First-principles data

formula, symmetry, functional, total magnetic moment [μB per formula unit]
Ta4CN3, P63/mmc, r2SCAN meta-GGA, 0.00